DFT results

Task: estimate the r2SCAN's bands fitted to HSE06's (with spin-orbit coupling) result for ZnSb2 in P4_12_12, #92 (temperature: 600, bands: hse06, carriers: electrons, doping: 19).
Answer: E_g used (HSE06+SOC) 1.23 eV

Task: estimate the r2SCAN result for Ru2ScSi2 in Pbcm, #57.
Answer: maximum sphere-projected spin moment 0.66 Bohr magnetons

Task: estimate the r2SCAN+rVV10 result for non-crystalline aluminum hafnium magnesium oxide (Al0.62Hf0.24Mg0.14O1.55) (remark: a learned potential made the glass).
Answer: minimum thermal conductivity at 300 K (Cahill-Pohl model) 1.2 W/m·K, κ_min (Cahill-Pohl, high-T limit) 1.4 W/m·K, longitudinal speed of sound 6.15 km s⁻¹ and transverse acoustic velocity 3.33 km s⁻¹

Q: What does DD-RSH-CAM give for C22H8NiO6S12 in P2_1/c, #14 (under 3 GPa pressure)?
A: The calculated minimum direct energy gap is 1.018 eV.

Task: estimate the r2SCAN result for YScTa2Ir4Sb4 in Pm (1 + 1 superlattice).
Answer: V/N 20.9 Å³ per atom

Q: What does MACE-MPA-0 (machine-learned potential) give for Hf2Co in I4/mcm?
A: The G_VRH is 35.09 GPa, the polycrystalline Young's modulus (Hill) is 96.56 GPa, the elastic stiffness constant C11 is 190.9 GPa, the elastic stiffness constant C12 is 144.6 GPa, the elastic stiffness constant C13 is 84.56 GPa and the elastic stiffness constant C33 is 175.6 GPa.

Task: estimate the r2SCAN result for AlZr2Sc in Cmcm, #63.
Answer: R at λ = 450 nm 53 %, R at λ = 550 nm 55 %, R at λ = 633 nm 55 % and R at λ = 650 nm 55 %

Q: What does r2SCAN+rVV10 give for OsO3F2 in P21/c?
A: The per-axis rms displacement of Os atoms from equilibrium at 0 K is 0.034 angstrom, the per-axis rms displacement of O atoms from equilibrium at 0 K is 0.065 angstrom and the per-axis rms displacement of F atoms from equilibrium at 0 K is 0.064 angstrom.